DFT (r2SCAN) predicts that orthorhombic Re-Fe-Sn compound Re2FeSn3 (Cmmm, no. 65) (remark: doubtful) has a lowest optical phonon frequency at Γ (imaginary shown as negative) of 40.92 cm⁻¹.